Computed values

Formula  Space group  Theory  Result
monoclinic ordered Ti2InSn2.5Ge0.5  No. 8  PBEsol  volume of the conventional unit cell 474.2 Å³; number of atoms in the cell 24; volume per atom 19.76 Å³
orthorhombic KNbO3  No. 38  r²SCAN  unit-cell volume (Z = 2) 130.2 Å³
orthorhombic Si4C3Ge  No. 38  r²SCAN  unit-cell volume 201.7 Å³; number of atoms in the cell 16
hexagonal TaVN2  No. 174  PET-OMAD-S (machine-learned potential)  unit cell volume 124.0 Å³; number of atoms in the cell 12; volume per atom 10.33 Å³
trigonal Sr3O2Te  No. 164  WC  cell volume 133.0 Å³; number of atoms in the cell 6
Al2Ga2PAs3  F-43m  GFN1-xTB (tight binding)  unit cell volume 1440 Å³; number of atoms in the cell 64
MgZnZr4O10  Amm2  PBE  unit cell volume 442.4 Å³; number of formula units Z 2
triclinic Ba3Al6Si2O16  No. 1  r²SCAN  unit cell volume 408.2 Å³; number of formula units Z 1
trigonal Zn6SSe3Te2  No. 156  PBEsol  cell volume 284.1 Å³; number of formula units Z 1
rhombohedral LiAlSiAs2  No. 160  r²SCAN  volume of the unit cell (hexagonal axes, 15 atoms) 313.5 Å³
hexagonal GeSi2C3  No. 186  PBEsol  unit cell volume (12 atoms) 130.2 Å³
Sc2ZrAlN  P4/mmm  LDA  unit cell volume (Z = 1) 81.76 Å³
orthorhombic Ra2Pd2Tl  No. 71  r²SCAN  unit-cell volume 304.1 Å³; number of atoms in the cell 10
tetragonal BaAg2SiSe4  No. 121  r²SCAN  unit cell volume (16 atoms) 420.6 Å³
monoclinic ordered Zr0.5Ti0.5Te2  No. 10  r2SCAN+D4  cell volume V (6 atoms) 177.4 Å³; volume per atom 29.57 Å³
monoclinic ordered SnSe0.75S0.25  No. 8  r²SCAN  unit cell volume 532.9 Å³; number of atoms in the cell 16; volume per atom 33.31 Å³